triclinic Ag4WTe4 [#2]
functional: r2SCAN+rVV10
volume of the unit cell (72 atoms): 1730 Å³

ScLiGaAl [Pmmm]
functional: r2SCAN+SOC
volume of the unit cell (Z = 1): 68.71 Å³
volume per atom: 17.18 Å³

InBNP [P3m1]
functional: PBE+D3(BJ)
unit cell volume: 112.3 Å³
number of atoms in the cell: 8
volume per atom: 14.03 Å³

orthorhombic Ta3Au [#65]
functional: hybrid DFT (HSE06)
conventional cell volume: 141.8 Å³
number of formula units Z: 2
volume per atom: 17.73 Å³

tetragonal Sr2TiPbO6 [#123]
functional: DFT (r2SCAN)
cell volume V (Z = 1): 135.3 Å³

monoclinic TaNb3O8 [#10]
functional: DFT-LDA
cell volume V: 137.4 Å³
number of formula units Z: 1

Pt2PdTe6 [P-31m]
functional: DFT (PBEsol)
unit-cell volume: 217.9 Å³
number of atoms in the cell: 9
volume per atom: 24.21 Å³

Si [Ia-3]
functional: DFT (PBE)
volume of the unit cell (16 atoms): 295.6 Å³

monoclinic Rb2BaThSe4 [#10]
functional: PET-OMat-S+D3(BJ) (machine-learned potential)
unit cell volume: 280.1 Å³
number of formula units Z: 1

TaNbN2 [P-6]
functional: PET-OMat-S (machine-learned potential)
volume of the unit cell: 140.3 Å³
number of formula units Z: 3
volume per atom: 11.69 Å³

LiSbF6 [Fm-3m]
functional: DFT (r2SCAN)
unit cell volume (32 atoms): 474.9 Å³
volume per atom: 14.84 Å³

Sr3Mg4Pd4 [Immm]
functional: DFT (r2SCAN)
unit cell volume: 518.1 Å³
number of atoms in the cell: 22
volume per atom: 23.55 Å³